DFT results

V5Pb (Cmmm) / DFT-HSE06 (remark: without LO-TO splitting) / highest optical phonon frequency at Γ 326 cm-1
LaAg5Se4 (Immm) / DFT-r2SCAN / σ_abs/V for a small spherical nanoparticle in water at λ = 400–700 nm 6.1 μm²/μm³ / σ_abs/V for a small spherical nanoparticle in water at λ = 700–1350 nm 2.3 μm²/μm³
Sc3RhAl2 (P4/mmm) / DFT-r2SCAN / N(EF) 0.42 per eV per atom
K2ZnSi2O6 (C2221), at 300 K / DFT-r2SCAN / ω at 50% κph accumulation 65 cm-1 / ω at 90% κph accumulation 432 cm-1
Ba3CeScS6 (R-3c) / r2SCAN+rVV10 shifted to the HSE06 gap / RI (long-wavelength limit) 2.18 / electronic dielectric constant 4.75 / refractive index n (λ = 589 nm) 2.27 / Δn (long-wavelength limit) 0.124 / optical anisotropy Δn (589 nm) 0.195 / Abbe number 11
ThSi2 (P6/mmm) / r2SCAN0 / enthalpy of formation -0.66 eV atom⁻¹; vs observed: formation enthalpy -174.1 kJ/mol (hexagonal, 298 K)
La4Zr3O12 (P1) / DFT-r2SCAN / electron effective mass 2.10 mₑ
BaCaZn2Si2 (P-3m1) / DFT-PBEsol / N(E) within ~0.2 eV of EF 0.231 states/eV per atom / arithmetic mean of the Voigt and Reuss shear moduli 38.31 GPa / polycrystalline Young's modulus (Hill) 92.77 GPa / elastic tensor component C11 130.9 GPa / elastic tensor component C12 22.64 GPa / elastic tensor component C13 36.42 GPa